DFT results

1L α-In₂Se₃ (tetrahedral In down) contacted by Cu(100) by r2SCAN+rVV10 → unrelaxed work of separation 0.775 J/m², spacing 2.35 Å, work function of the contact 4.67 eV, change of vacuum level on adding the sheet 0.921 eV
1L ZrSe₂ contacted by Cd(0001) by r2SCAN+rVV10 → unrelaxed work of separation 0.588 J/m², spacing 3.06 Å, work function of the contact 3.87 eV, change of vacuum level on adding the sheet 1.17 eV
1L GeSe contacted by RuO₂(110) by r2SCAN+rVV10 (remark: the sheet didn't stay whole) → unrelaxed work of separation 1.99 J/m², spacing 1.72 Å, work function of the contact 5.50 eV, change of vacuum level on adding the sheet -1.01 eV
1L WSi₂N₄ contacted by Cr(110) by r2SCAN+rVV10 → unrelaxed work of separation 0.929 J/m², spacing 2.196 Å, work function of the contact 5.061 eV, change of vacuum level on adding the sheet -1.752 eV
1L antimonene contacted by Ta(111) by r2SCAN+rVV10 (remark: the sheet didn't stay whole) → unrelaxed work of separation 4.906 J/m², spacing 1.123 Å, work function of the contact 3.935 eV, change of vacuum level on adding the sheet 0.668 eV
1L SnSe contacted by NbS₂ by r2SCAN+rVV10 → unrelaxed work of separation 0.486 J/m², spacing 2.96 Å, work function of the contact 6.27 eV, change of vacuum level on adding the sheet -1.36 eV
1L arsenene contacted by Ru(101̄1) by r2SCAN+rVV10 (remark: the sheet didn't stay whole) → unrelaxed work of separation 3.380 J/m², spacing 1.893 Å, work function of the contact 5.047 eV, change of vacuum level on adding the sheet -0.578 eV
monolayer BiOI on Ru(11-20) by r2SCAN+rVV10 → unrelaxed work of separation 1.021 J/m², spacing 2.432 Å, work function of the contact 4.440 eV, change of vacuum level on adding the sheet -0.187 eV
1L GaTe contacted by NbSe₂ by r2SCAN+rVV10 → unrelaxed work of separation 0.265 J/m², spacing 3.514 Å, work function of the contact 5.796 eV, change of vacuum level on adding the sheet -0.658 eV
1L Bi₂Se₃ contacted by VTe₂ by r2SCAN+rVV10 → unrelaxed work of separation 0.257 J/m², spacing 3.53 Å, work function of the contact 4.818 eV, change of vacuum level on adding the sheet 0.150 eV
monolayer SnS2 on Y(0001) by r2SCAN+rVV10 (remark: the sheet didn't stay whole) → unrelaxed work of separation 9.269 J/m², spacing 1.449 Å, work function of the contact 3.331 eV, change of vacuum level on adding the sheet 3.031 eV
1L PdS₂ contacted by Al(111) by r2SCAN+rVV10 (remark: the sheet didn't stay whole) → unrelaxed work of separation 1.921 J/m², spacing 2.631 Å, work function of the contact 4.098 eV, change of vacuum level on adding the sheet 1.206 eV
1L BiOI contacted by Ti(0001) by r2SCAN+rVV10 → unrelaxed work of separation 1.086 J/m², spacing 2.464 Å, work function of the contact 4.629 eV, change of vacuum level on adding the sheet -0.457 eV
1L α-In₂Se₃ (octahedral In down) contacted by Pt(100) by r2SCAN+rVV10 (remark: the sheet didn't stay whole) → unrelaxed work of separation 2.91 J/m², spacing 2.04 Å, work function of the contact 5.80 eV, change of vacuum level on adding the sheet -0.751 eV
monolayer SnS2 on PdTe2 by r2SCAN+rVV10 → unrelaxed work of separation 0.253 J/m², spacing 3.359 Å, work function of the contact 4.789 eV, change of vacuum level on adding the sheet 0.421 eV
1L Sb₂Te₃ contacted by Co(0001) by r2SCAN+rVV10 → unrelaxed work of separation 1.390 J/m², spacing 2.257 Å, work function of the contact 5.093 eV, change of vacuum level on adding the sheet -0.800 eV
1L Bi₂Se₃ contacted by Td-MoTe₂ by r2SCAN+rVV10 → unrelaxed work of separation 0.270 J/m², spacing 3.219 Å, work function of the contact 4.830 eV, change of vacuum level on adding the sheet 0.158 eV
1L PdSe₂ contacted by Pd(111) by r2SCAN+rVV10 → unrelaxed work of separation 1.876 J/m², spacing 2.058 Å, work function of the contact 5.315 eV, change of vacuum level on adding the sheet -0.284 eV
1L BiOBr contacted by ZrC(100) by r2SCAN+rVV10 → unrelaxed work of separation 0.388 J/m², spacing 3.232 Å, work function of the contact 3.943 eV, change of vacuum level on adding the sheet 0.427 eV
1L PtTe₂ contacted by V(100) by r2SCAN+rVV10 (remark: the sheet didn't stay whole) → unrelaxed work of separation 3.77 J/m², spacing 1.99 Å, work function of the contact 3.80 eV, change of vacuum level on adding the sheet 0.777 eV
1L MoSe₂ contacted by Ag(111) by r2SCAN+rVV10 → unrelaxed work of separation 0.711 J/m², spacing 2.764 Å, work function of the contact 4.525 eV, change of vacuum level on adding the sheet -0.274 eV
monolayer InSe on ZrTe2 by r2SCAN+rVV10 → unrelaxed work of separation 0.279 J/m², spacing 3.222 Å, work function of the contact 5.051 eV, change of vacuum level on adding the sheet -0.016 eV
1L SnO contacted by VN(100) by r2SCAN+rVV10 → unrelaxed work of separation 0.533 J/m², spacing 2.94 Å, work function of the contact 3.78 eV, change of vacuum level on adding the sheet -0.166 eV
1L MoSe₂ contacted by HfN(100) by r2SCAN+rVV10 → unrelaxed work of separation 1.26 J/m², spacing 2.90 Å, work function of the contact 2.29 eV, change of vacuum level on adding the sheet 2.02 eV
monolayer WSi2N4 on Sc(0001) by r2SCAN+rVV10 → unrelaxed work of separation 0.588 J/m², spacing 2.33 Å, work function of the contact 3.61 eV, change of vacuum level on adding the sheet -0.747 eV
1L PdSe₂ contacted by RuAl(110) by r2SCAN+rVV10 (remark: the sheet didn't stay whole) → unrelaxed work of separation 4.389 J/m², spacing 2.11 Å, work function of the contact 4.836 eV, change of vacuum level on adding the sheet 0.322 eV
1L SnO contacted by TaC(100) by r2SCAN+rVV10 → unrelaxed work of separation 0.715 J/m², spacing 2.98 Å, work function of the contact 3.62 eV, change of vacuum level on adding the sheet -0.179 eV
monolayer antimonene on NbSe2 by r2SCAN+rVV10 → unrelaxed work of separation 0.320 J/m², spacing 3.211 Å, work function of the contact 5.804 eV, change of vacuum level on adding the sheet -0.926 eV
1L InSe contacted by Mo(111) by r2SCAN+rVV10 (remark: the sheet didn't stay whole) → unrelaxed work of separation 4.28 J/m², spacing 1.29 Å, work function of the contact 4.12 eV, change of vacuum level on adding the sheet 1.10 eV
monolayer PtSe2 on Ag(111) by r2SCAN+rVV10 → unrelaxed work of separation 0.886 J/m², spacing 2.56 Å, work function of the contact 4.41 eV
1L GeS contacted by TiC(100) by r2SCAN+rVV10 (remark: the sheet didn't stay whole) → unrelaxed work of separation 1.32 J/m², spacing 2.44 Å, work function of the contact 4.68 eV, change of vacuum level on adding the sheet 0.556 eV
1L MoS₂ contacted by Sc(101̄0) by r2SCAN+rVV10 (remark: the sheet didn't stay whole) → unrelaxed work of separation 3.316 J/m², spacing 1.751 Å, work function of the contact 3.695 eV, change of vacuum level on adding the sheet 1.295 eV